Simulation summary

Q: What does HSE06 give for VS2 (P6_3mc)?
A: The theoretical bandgap energy is 0.00 eV.

Task: estimate the SG4 result for Zr4CuGa (I422).
Answer: theoretical bandgap energy 0.00 eV

Task: estimate the HISS result for FeTaO4 (F222).
Answer: theoretical bandgap energy 4.40 eV

Task: estimate the HSE06 result for BaPtGe (P2_13).
Answer: theoretical bandgap energy 0.00 eV

Task: estimate the PBEsol result for NaCl-type LuSe.
Answer: theoretical bandgap energy 0.00 eV

Q: What does r2SCAN+rVV10 give for AlAsS3 (C2/m)?
A: The theoretical bandgap energy is 1.41 eV.

Q: What does PBEsol+DMFT give for Sc2MnAgC (P4/mmm) (+1.5% shear, axes [001] and [110])?
A: The theoretical bandgap energy is 0.00 eV.

Q: What does r2SCAN give for Sc9HfAl2 (P4/mmm)?
A: The theoretical bandgap energy is 0.00 eV.

Task: estimate the HSE06 result for BaCaAu2Sb2 (P-3m1).
Answer: theoretical bandgap energy 0.00 eV

Task: estimate the HSE06 result for Pb2HoAl3O8 (Pn-3m) (remark: 4f levels left out).
Answer: theoretical bandgap energy 4.07 eV

Task: estimate the HSE06 result for KCeCoF6 (P-31c).
Answer: theoretical bandgap energy 4.14 eV

Q: What does PBEsol give for Ca2Ga3Zn (Cm)?
A: The theoretical bandgap energy is 0.00 eV.

Q: What does rev-vdW-DF2 give for BaPdGa (P2_1/c) (lattice parameters set to CaPdGa values)?
A: The theoretical bandgap energy is 0.00 eV.

Q: What does r2SCAN give for CsRbBr2F2 (I4mm)?
A: The theoretical bandgap energy is 2.72 eV.

Q: What does HSE06 give for Ag2PtO3 (Cm)?
A: The theoretical bandgap energy is 1.83 eV.

Task: estimate the HSE06 result for AlAsO3 (R-3).
Answer: theoretical bandgap energy 5.54 eV